| Compound | Symmetry | Case | Functional | Remark | Result |
|---|---|---|---|---|---|
| Sc$_{6}$Ir$_{5}$Au | Cmmm | - | DFT-r2SCAN | - | average atomic basin volume of scandium from Bader analysis 9.7 Å^3; average atomic basin volume of iridium from Bader analysis 24.5 Å^3; average atomic basin volume of gold from Bader analysis 23.5 Å^3 |
| Na$_{3}$MoO$_{3}$F$_{3}$ | R3 | - | DFT-r2SCAN | - | slope of E$_{g}$ versus pressure 20.1 meV/GPa; computed volumetric deformation potential of the energy gap -1.02 eV; computed volume deformation potential of the minimum direct band gap -1.06 eV; hydrostatic bulk modulus 50.7 GPa |
| CuF2·2H2O | C2/m | - | r2SCAN+U+rVV10 | - | main component V$_{zz}$ of the EFG tensor at F 7.78 ×10²¹ V/m²; (V$_{xx}$ − V$_{yy}$)/V$_{zz}$ at the F site 0.10 |
| CsCl-type HfOs | - | - | HSE06 + spin-orbit coupling | - | 300 K conductivity-to-relaxation-time ratio (undoped) 190 ×10¹⁸ per Ω m s; 600 K conductivity-to-relaxation-time ratio (undoped) 200 ×10¹⁸ per Ω m s; 900 K conductivity-to-relaxation-time ratio (undoped) 200 ×10¹⁸ per Ω m s |
| Sc$_{5}$ZrNi$_{6}$ | Cmmm | - | DFT-r2SCAN | - | imaginary dielectric function ε$_{2}$ (interband only) at 3 eV 12; imaginary dielectric function ε$_{2}$ (interband only) at 5 eV 11 |
| Zr$_{4}$RhIn | P4/mmm | - | DFT-r2SCAN | - | density 7.629 g/cm³; mean NN distance 2.986 Å; lattice parameter a 3.323 Å; c 11.48 Å; average Zr-site bond length (first coordination sphere) 3.151 Å |
| Ge(TeO3)2 | P21/c | interstitial Ge, in the growth that favours it most | r2SCAN with HSE06 band edges | further charges may be stable | formation energy with the Fermi level at midgap 4.10 eV |
| Tl$_{3}$Er$_{2}$SbS$_{6}$ | C2/m | - | r2SCAN+rVV10 | 4f levels left out | distance to the convex hull 11 meV/atom; density 6.90 g/cm³; formation energy with SOC -1.253 eV atom⁻¹ |